BaTiP2 (space group R-3m, No. 166); hybrid DFT (HSE06); unit-cell volume (hexagonal axes): 269.9 Å³; number of atoms in the cell: 12
Sc2CuAuC (space group P4/mmm, No. 123); DFT (r2SCAN); cell volume V (5 atoms): 78.40 Å³; volume per atom: 15.68 Å³
RaPaF7 (space group P21/m); DFT (r2SCAN); unit cell volume (Z = 2): 294.1 Å³
Y2In3Ga3As8 (space group P3m1); DFT (r2SCAN); cell volume V: 440.6 Å³; number of atoms in the cell: 16; volume per atom: 27.54 Å³
rutile GeO2 (space group P42/mnm); BLYP; unit cell volume (Z = 2): 60.62 Å³
Si2S (space group P21/m); rev-vdW-DF2 (remark: doubtful: it relaxed to a cell whose proportions differ from the given one's by over 8%); unit-cell volume: 127.3 Å³; number of formula units Z: 2; volume per atom: 21.22 Å³
TlO4F (space group F-43m, No. 216); DFT (PBE); cell volume: 403.9 Å³; number of formula units Z: 4
Rb3Na3Cd6AsP5 (space group P31m, No. 157); DFT (r2SCAN); unit cell volume (Z = 1): 469.1 Å³
ordered BeTe0.75S0.25 (space group Pm, No. 6); rVV10; unit-cell volume: 176.7 Å³; number of atoms in the cell: 8
Sr2GaSi3 (space group Pmm2, No. 25); HISS+SOC; conventional cell volume: 138.1 Å³; number of atoms in the cell: 6
Ni3GaTe2 (space group P63/mmc, No. 194); rVV10; volume of the conventional unit cell: 227.8 Å³; number of atoms in the cell: 12
MgTe (space group C2/m); DFT-LDA; conventional cell volume: 245.7 Å³; number of atoms in the cell: 8
Cd4S2SeTe (space group R3m); BEEF-vdW; unit cell volume (hexagonal axes): 722.0 Å³; number of atoms in the cell: 24
Cu3TaS2Te2 (space group Cmm2, No. 35); PET-OMat-S (machine-learned potential); conventional cell volume: 382.3 Å³; number of atoms in the cell: 16
InGa2AlAs4 (space group R3m, No. 160); DFT (PBEsol); unit-cell volume (hexagonal axes): 578.4 Å³; number of atoms in the cell: 24
MgZn2TeSe2 (space group I-4m2, No. 119); r2SCAN+rVV10; cell volume (Z = 2): 306.1 Å³